First-principles data

VMoTe$_4$ in P$\bar{6}$m2
functional: r2SCAN + spin-orbit coupling
magnetic anisotropy constant: -1.47 MJ/m³
magnetic anisotropy energy: -1.4 meV per magnetic atom
spin magnetisation: 0.08 T

BaIn2Te2S2 in Cccm, (010) surface, ending in half a plane of Ba over S, from the bulk band edges
functional: r2SCAN+rVV10
surface electron affinity: 2.07 eV

amorphous In$_{16}$P$_{12}$Te$_{72}$
functional: r2SCAN+rVV10
remark: a learned potential made the glass
mean Born charge (In): 2.87 e
mean Born charge (P): 0.01 e
mean Born charge (Te): -0.65 e

SrOsO3 in Pnma
functional: r²SCAN
mean Bader charge (Sr): 1.63 e
mean Bader charge (Os): 1.98 e
mean Bader charge (O): -1.20 e